Simulation summary

Na₂LiSbSeS₃ [Cm] was studied in r²SCAN+SOC, where its unit cell volume (16 atoms) equals 380.6 Å³.

AlMnBa₂N₃ [P2₁] was studied in r2SCAN, where its unit cell volume (14 atoms) equals 242.3 Å³.

Within rev-vdW-DF2, ZrGeTe [P4/nmm] is found to have a unit cell volume (6 atoms) of 133.4 Å³.

PdNi₃Ca₂As₄ [P-4m2] was studied in r2SCAN, where its unit cell volume (Z = 1) equals 168.3 Å³.

Within rev-vdW-DF2, NbZrSi₂As₂ [P4mm] is found to have a unit cell volume (6 atoms) of 103.7 Å³ and a volume per atom of 17.29 Å³.

InB₂N₂Sb [Cm] was studied in PET-OMAD-S (machine-learned potential), where its unit cell volume (Z = 4) equals 498.2 Å³.

In3GaN4 [Pmn21] was studied in r2SCAN, where its unit cell volume (16 atoms) equals 230.9 Å³.

Within r²SCAN+rVV10, SrZnBi2 [I4/mmm] is found to have a unit cell volume of 468.5 Å³ and a number of formula units Z of 4.

ScTaInC [P63mc] was studied in PET-OMAD-S (machine-learned potential), where its unit cell volume equals 129.9 Å³ and its number of formula units Z equals 2.

cubic perovskite barium tin oxide was studied in MACE-MPA-0 (machine-learned potential), where its unit cell volume equals 73.25 Å³ and its number of atoms in the cell equals 5.

Bi₃LuO₆ [R-3] was studied in HSE06, where its unit cell volume (hexagonal axes, 60 atoms) equals 1031 Å³ and its volume per atom equals 17.19 Å³.

Within r²SCAN+rVV10, SnPrGe [Cmcm] is found to have a unit cell volume of 311.9 Å³, a number of atoms in the cell of 12 and a volume per atom of 25.99 Å³.

Within r2SCAN, GaHfLa [P4/nmm] is found to have a unit cell volume of 156.2 Å³ and a number of atoms in the cell of 6.

C₁₄H₁₆N₂O₆ [P-1] was studied in rVV10, where its unit cell volume (Z = 1) equals 324.5 Å³.

Within r2SCAN, Heusler SnNi₂Lu [Fm-3m] is found to have a unit cell volume of 255.0 Å³, a number of atoms in the cell of 16 and a volume per atom of 15.94 Å³.

ordered ZnS₀.₈Te₀.₂ [I-4m2] was studied in HSE06, where its unit cell volume equals 432.7 Å³, its number of atoms in the cell equals 20 and its volume per atom equals 21.63 Å³.

SbPO₄F₂ [P4/n] was studied in r2SCAN, where its unit cell volume (Z = 2) equals 260.2 Å³ and its volume per atom equals 16.26 Å³.

Within PBE, BeNi [Pm-3m] is found to have a unit cell volume (2 atoms) of 17.81 Å³.

Within r²SCAN+U, NiCoMnF6 [P42nm] is found to have a unit cell volume of 216.2 Å³ and a number of formula units Z of 2.

Within MACE-MPA-0 (machine-learned potential), Cs2KRbS2 [P-4m2] is found to have a unit cell volume of 253.9 Å³ and a number of formula units Z of 1.

CaSc3Cu8 [P3m1] was studied in r2SCAN, where its unit cell volume (12 atoms) equals 183.0 Å³.

Within MACE-MPA-0 (machine-learned potential), Bi₃AlIn₂ [P3m1] is found to have a unit cell volume (Z = 1) of 223.5 Å³.

CrB₂O₆ [Pnma] was studied in r2SCAN, where its unit cell volume (36 atoms) equals 458.6 Å³ and its volume per atom equals 12.74 Å³.

ZnMn₂Mg [Fm-3m] was studied in r2SCAN, where its unit cell volume equals 248.3 Å³, its number of formula units Z equals 4 and its volume per atom equals 15.52 Å³.